Within r2SCAN+rVV10, CaMgCl4 (I41/a) is found to have a conventional cell volume (Z = 4) of 566.6 Å³.
Within MS-B86bl, Ta$_{4}$InC$_{2}$P (P-6m2) is found to have a conventional cell volume (8 atoms) of 116.0 Å³.
V$_{4}$MnFe$_{2}$ (C2/m) was studied in r²SCAN, where its conventional cell volume (Z = 2) equals 179.3 Å³.
Within PBEsol, Zn$_{3}$Ga$_{3}$Si$_{2}$TaO$_{14}$ (P321) is found to have a conventional cell volume (Z = 1) of 254.0 Å³ and a volume per atom of 11.04 Å³.
Fe$_{5}$Zn$_{4}$ (I4/mmm) was studied in r²SCAN, where its conventional cell volume equals 225.2 Å³ and its number of atoms in the cell equals 18.
Within r2SCAN+D4, Sb$_{4}$Te$_{3}$ (R-3m) is found to have a conventional cell volume (hexagonal axes, Z = 6) of 1361 Å³.
FeCo$_{2}$Pd (P4mm) was studied in PBEsol, where its conventional cell volume equals 47.24 Å³ and its number of formula units Z equals 1.
ScAm6O12 (R-3) was studied in r²SCAN, where its conventional cell volume (hexagonal axes, 57 atoms) equals 815.7 Å³.
Within rigid-ion Morse (force field), Ca$_{3}$MgO$_{4}$ (Pm-3m) is found to have a conventional cell volume (8 atoms) of 102.9 Å³.
Within mBEEF, Ga$_{2}$Al$_{3}$P$_{3}$Bi$_{2}$ (Imm2) is found to have a conventional cell volume (Z = 2) of 488.9 Å³.
Pb$_{2}$HgSTe$_{2}$ (P3m1) was studied in PBE, where its conventional cell volume equals 243.3 Å³ and its number of formula units Z equals 1.
LuScN$_{2}$ (P3m1) was studied in r²SCAN, where its conventional cell volume (Z = 3) equals 147.9 Å³.
Cd$_{2}$Hg$_{2}$SeTe$_{3}$ (P1) was studied in r²SCAN, where its conventional cell volume equals 541.9 Å³, its number of formula units Z equals 2 and its volume per atom equals 33.87 Å³.
Within HSE06, In$_{2}$Ga$_{2}$PSbAs$_{2}$ (Pm) is found to have a conventional cell volume of 211.1 Å³ and a number of atoms in the cell of 8.
Al2NP (P3m1) was studied in PET-MAD-S 1.6 (machine-learned potential), where its conventional cell volume (4 atoms) equals 59.59 Å³ and its volume per atom equals 14.90 Å³.
Within MACE-MPA-0 (machine-learned potential), LaScNi$_{2}$Ga$_{2}$ (P-3m1) is found to have a conventional cell volume (6 atoms) of 112.6 Å³.